Computed values

r2SCAN meta-GGA run on Bi2ScO6 (P321) finished: oxygen 2p occupation number per atom = 4.9, centroid of the occupied O 2p PDOS (EF = 0) = -3.01 eV
r2SCAN meta-GGA run on La2ScRhO6 (P21/c), at 600 K finished: ω at 50% κph accumulation = 49 cm⁻¹, ω at 90% κph accumulation = 163 cm⁻¹
r²SCAN shifted to the HSE06 gap run on Ra2SrUO6 (No. 14) finished: energy at which direct absorption first reaches 1 per micrometre = 4.76 eV, computed absorption onset relative to the band gap = 0.60 eV, energy at which direct absorption first reaches 10 per micrometre = 5.14 eV, linear absorption coefficient (direct transitions, 589 nm) = 0.00 per μm, ideal solar conversion efficiency of a 0.5 micron thick PV cell without phonon-assisted absorption = 0.0 %
r²SCAN + SOC run on permingeatite (Cu3SbSe4), p-type conduction (remark: The undoped crystal's own electrons and holes change the coefficient by 10 μV/K or more up to 10²¹ per cm³ at 300 K, up to 10²¹ at 600 K and up to 10²¹ at 900 K, and the second set's often at heavier doping and lower temperature too. Those values hang on the overlap, and on giving electrons and holes the same relaxation time. r2SCAN can close a real gap. HSE06 gives these bands no gap) finished: (PF/τ)_max (300 K) = 4.3 ×10¹⁰ W/(m K² s), (PF/τ)_max (600 K) = 15 ×10¹⁰ W/(m K² s), (PF/τ)_max (900 K) = 27 ×10¹⁰ W/(m K² s)
HSE06 hybrid DFT run on SrPtO3 (No. 194) finished: E_form = -1.46 eV per atom
r²SCAN with HSE06 band edges run on NaLaMgTeO6 (No. 11), Va_{O} center, 2e (0.81, 0.25, 0.99) (remark: further charges may be stable; By its imaginary polar vibration the perfect crystal would distort at 0 K, and these numbers are for the undistorted form) finished: zero-phonon line for hole capture in charge state 0 = 2.65 eV, Franck-Condon shift dFC for capture of a hole by a center of charge 0 = 1.37 eV, mean phonon energy of the q → q + 1 hole-capture transition with q = 0 = 53 meV, lower bound on the HR factor for hole capture at charge 0 = 25.6, classical hole capture barrier (q = 0) = 0.30 eV, luminescence band maximum for radiative capture of a hole by the defect with charge 0 = 1.29 eV
r2SCAN meta-GGA run on Rb2Pt(CO3)2 (C2/m) finished: electron effective mass mn* (density of states) = 4.1 m_0, Nc at 300 K = 2.1e+20 cm^-3, energy of the next conduction band above the lowest one = 2.97 eV, effective mass of holes = 3.3 m_0, hole DOS mass mdh = 11 m_0, valence-band effective DOS at 300 K = 9.5e+20 cm^-3
r2SCAN meta-GGA run on IrAlSi (No. 38) finished: Ir 5d PDOS at EF (states/eV/Ir atom) = 0.25, Al 3p PDOS at EF (states/eV/Al atom) = 0.16, Si 3p PDOS at EF (states/eV/Si atom) = 0.21
r²SCAN shifted to the HSE06 gap run on Ca2SiO4 (No. 11) finished: RI (long-wavelength limit) = 1.70, ε_inf = 2.88, RI at 589 nm = 1.71, long-wavelength birefringence = 0.029, birefringence Δn at 589 nm = 0.029, Abbe no. = 58; vs measured: Ca2SiO4 (larnite, P21/c): size of the birefringence = 0.023 (at 589 nm); Ca2SiO4 (β (larnite), P21/c): refractive index = 1.715 (at 589 nm)
r2SCAN meta-GGA run on Pd8Au2P (No. 71) finished: unscreened Drude plasma energy = 3.99 eV, unscreened plasma energy (minimum over polarisation directions) = 3.31 eV, lowest plasmon energy = 22.70 eV, plasmonic figure of merit −ε′/ε″ at 633 nm = 0.48, solar absorptance αs (opaque) = 36 %, luminous transmittance of a 10 nm thick film = 26 %
r2SCAN meta-GGA run on Sc3HfIrPt3BiSb3 (No. 160) finished: G-modulus = 60 GPa, Young modulus = 156 GPa
r²SCAN with HSE06 band edges run on inverse spinel Mg2SnO4 (No. 74), Mg_{Sn} center (remark: further charges may be stable) finished: full width at half maximum of the emission band at 300 K for electron capture at charge -1 = 0.53 eV
r2SCAN meta-GGA run on TaPd2 (No. 71) finished: magnetization M = 0.00 Bohr magnetons per atom
r2SCAN meta-GGA run on Na2SnTeO6 (No. 14), at 600 kelvin finished: cubic anharmonic force as a percentage of the harmonic force at classical thermal displacements = 22, four-phonon share of heat-carrying phonon scattering in per cent = 21, percentage of lattice thermal conductivity from wave-like tunnelling = 23
r2SCAN meta-GGA run on Rh3IrZn4 (No. 123) finished: elastic stiffness constant C11 = 279 GPa, elastic stiffness constant C12 = 165 GPa, elastic stiffness constant C13 = 168 GPa, elastic stiffness constant C33 = 277 GPa, elastic stiffness constant C44 = 117 GPa, elastic stiffness constant C66 = 119 GPa
r²SCAN+rVV10 run on Na2PaSb2Se6 (C2/m) finished: selenium 4p occupation number per atom = 4.6, selenium 4p band centre (filled states only, valence band top at zero) = -3.25 eV
r2SCAN meta-GGA run on SrZn(SO4)2 (No. 148) finished: electron–LO-phonon coupling constant αe = 3.28, electron polaron stabilization energy = 159 meV, polaron-renormalized electron effective mass = 1.1 m_0, mean energy of the longitudinal polar phonons = 46 meV
HSE06 hybrid DFT run on UGeSe4 (No. 10) finished: computed electronic band gap = 0.81 eV
r²SCAN+rVV10 with independent particles and HSE06's gap, where absorption reaches 1 per μm run on orthorhombic GeS, gap: HSE06, wavelength: 589, thickness: 500 (remark: 0.68 eV above the gap) finished: E(α = 1 μm⁻¹) = 2.37 eV
r2SCAN meta-GGA run on BaYPt2P2 (No. 164) finished: unscreened Drude plasma energy = 3.88 eV, unscreened plasma energy (minimum over polarisation directions) = 0.65 eV, lowest plasmon energy = 13.29 eV, plasmonic figure of merit −ε′/ε″ at 633 nm = 0.18, solar absorptance αs (opaque) = 50 %, luminous transmittance of a 10 nm thick film = 50 %
r2SCAN meta-GGA run on Cu3PtZn (No. 15) finished: D(E) averaged from about 0.2 eV below to about 0.2 eV above EF = 0.297 states/eV per atom
r²SCAN shifted to the HSE06 gap run on Be2SnSiP4 (No. 82) finished: RI (long-wavelength limit) = 3.02, ε_inf = 9.09, RI at 589 nm = 3.32, long-wavelength birefringence = 0.063, birefringence Δn at 589 nm = 0.113, energy at which direct absorption first reaches 1 per micrometre = 2.29 eV
r2SCAN meta-GGA run on AcS2 (C2/m) finished: E_form = -2.10 eV per atom
r2SCAN meta-GGA run on sulvanite-type Cu3NbS4, Va_{S}⁰ center finished: change in total supercell magnetisation on introducing a vacancy = 0.00 μB